- MAX-phase Zr2InN, isolated Cu impurity: r2SCAN (remark: it replaces In) solution energy at the solubility limit 0.85 eV, relaxation volume ΔV_rel -4.2 Å³ per solute atom
- Hf5C4N (Immm), dilute Cu solute: r2SCAN (remark: it replaces C) solution energy at the solubility limit 2.20 eV, relaxation volume ΔV_rel 8.5 Å³ per solute atom
- LaNiSn (Pnma), dilute In solute: r2SCAN (remark: it replaces Sn) solution energy at the solubility limit 0.23 eV, relaxation volume ΔV_rel -0.1 Å³ per solute atom
- silver subfluoride (Ag2F) (P-3m1), dilute Al solute: r2SCAN (remark: it replaces Ag) solution energy at the solubility limit 5.02 eV, relaxation volume ΔV_rel 8.4 Å³ per solute atom
- Heusler Co2MnGa, isolated Nb impurity: r2SCAN (remark: it replaces Mn) solution energy at the solubility limit -0.07 eV, relaxation volume ΔV_rel 6.8 Å³ per solute atom, impurity moment μ_imp -0.3 μB
- Hf3Al3N (hafnium aluminum nitride) (#227), isolated Sn impurity: r2SCAN (remark: it replaces Al) solution energy at the solubility limit 0.95 eV, relaxation volume ΔV_rel 5.2 Å³ per solute atom
- alpha-Ti3AlC2, isolated Co impurity: r2SCAN (remark: it replaces Al) solution energy at the solubility limit 1.76 eV, relaxation volume ΔV_rel -2.4 Å³ per solute atom, impurity moment μ_imp 1.9 μB
- Hf2Ag (I4/mmm), dilute Al solute: r2SCAN (remark: it replaces Ag) solution energy at the solubility limit 0.40 eV, relaxation volume ΔV_rel 0.4 Å³ per solute atom
- TaNiB2 (tantalum nickel boride) (#62), isolated Te impurity: r2SCAN (remark: it replaces Ta) solution energy at the solubility limit 5.83 eV, relaxation volume ΔV_rel 7.2 Å³ per solute atom
- In4Sb3As (#215), isolated Mn impurity: r2SCAN+rVV10 (remark: it replaces In) solution energy at the solubility limit 0.90 eV, relaxation volume ΔV_rel -11.5 Å³ per solute atom, impurity moment μ_imp 4.1 μB
- MnP-type NiSi, isolated Sb impurity: r2SCAN (remark: it replaces Si) solution energy at the solubility limit 1.35 eV, relaxation volume ΔV_rel 10.0 Å³ per solute atom
- ZrPtGe (zirconium platinum germanide) (#62), isolated Mo impurity: r2SCAN (remark: it replaces Pt) solution energy at the solubility limit 0.81 eV, relaxation volume ΔV_rel 2.6 Å³ per solute atom
- V3GeN (#63), isolated As impurity: r2SCAN (remark: it replaces Ge) solution energy at the solubility limit 0.22 eV, relaxation volume ΔV_rel 0.1 Å³ per solute atom
- D019 Mn3Sn, isolated Nb impurity: r2SCAN (remark: it replaces Mn) solution energy at the solubility limit 0.25 eV, relaxation volume ΔV_rel 2.5 Å³ per solute atom, impurity moment μ_imp 0.8 μB
- L10 FePt, isolated Zr impurity: r2SCAN (remark: it replaces Fe) solution energy at the solubility limit 0.96 eV, relaxation volume ΔV_rel 8.3 Å³ per solute atom, impurity moment μ_imp -0.2 μB
- Ta-Pd compound TaPd (#129), isolated Sn impurity: r2SCAN (remark: it replaces Ta) solution energy at the solubility limit 0.32 eV, relaxation volume ΔV_rel 1.3 Å³ per solute atom
- Tm-Cu-Al compound Tm6Cu16Al7 (#225), isolated Si impurity: r2SCAN (remark: it replaces Al) solution energy at the solubility limit 0.20 eV, relaxation volume ΔV_rel -3.9 Å³ per solute atom
- Cr3PdN (chromium palladium nitride) (#115), isolated Cu impurity: r2SCAN (remark: it replaces Pd) solution energy at the solubility limit 0.51 eV, relaxation volume ΔV_rel -1.5 Å³ per solute atom
- Ti-Al compound TiAl3 (#139), isolated Fe impurity: r2SCAN (remark: it replaces Ti) solution energy at the solubility limit 0.26 eV, relaxation volume ΔV_rel -5.6 Å³ per solute atom, impurity moment μ_imp 2.5 μB